First-principles data

Q: What does r2SCAN with spin–orbit coupling give for holes in BaGaAlSe4 in P4/nbm?
A: The maximum PF/τ at 300 K is 9.2 ×10¹⁰ W/(m K² s), the maximum PF/τ at 600 K is 21 ×10¹⁰ W/(m K² s) and the maximum PF/τ at 900 K is 26 ×10¹⁰ W/(m K² s).

Task: estimate the r2SCAN with spin–orbit coupling result for conduction electrons in BaBiSe₂F in #129 (remark: The undoped crystal's own electrons and holes change the coefficient by 10 μV/K or more up to 10¹⁹ per cm³ at 600 K and up to 10¹⁹ at 900 K, and the second set's often at heavier doping and lower temperature too. Those values hang on the gap, and on giving electrons and holes the same relaxation time. r2SCAN usually makes a gap too narrow. HSE06 gives these bands a gap of 0.54 eV).
Answer: maximum PF/τ at 300 K 13 ×10¹⁰ W/(m K² s), maximum PF/τ at 600 K 25 ×10¹⁰ W/(m K² s) and maximum PF/τ at 900 K 43 ×10¹⁰ W/(m K² s)